Simulation summary

| compound | space group | system | functional | harmonic heat capacity at 298 K by a learned potential [J/(mol K)] |
|---|---|---|---|---|
| ScTcRuSb | P4/nmm | element: Sb | a learned potential, harmonic, at constant volume, on a structure that the potential relaxed and DFT didn't | 92.8 |
| YBi2O3Cl3 | C2/m | - | a learned potential, harmonic, at constant volume, on a structure that the potential relaxed and DFT didn't | 196.2 |
| PH4Cl | F-43m | - | a learned potential, harmonic, at constant volume, on a structure that the potential relaxed and DFT didn't | 74.4 |
| NaAlF4 | Pnma | - | a learned potential, harmonic, at constant volume, on a structure that the potential relaxed and DFT didn't | 117.6 |